DFT results

r²SCAN run on YPd2Au6 (C2/m) finished: average Bader volume of Y = 13.0 Å3, average Bader volume of Pd = 17.0 Å3, average Bader volume of Au = 18.9 Å3
r²SCAN run on La2Pd3Zn6 (P-62m, #189) finished: formation energy = -0.53 eV/atom
r²SCAN run on GaV3N2 (P6_3/mmc, #194) finished: formation energy = -0.98 eV/atom
HSE06+SOC run on InAs1−xPx (x = 0.5625)–In0.4375Al0.125Ga0.4375As heterointerface, (001) orientation, at the in-plane lattice constant of InP finished: barrier height for electrons going from InAs0.4375P0.5625 to In0.4375Al0.125Ga0.4375As = 0.063 eV, barrier height for holes going from InAs0.4375P0.5625 to In0.4375Al0.125Ga0.4375As = -0.122 eV, theoretical Eg(InAs0.4375P0.5625) = 0.896 eV, theoretical Eg(In0.4375Al0.125Ga0.4375As) = 0.837 eV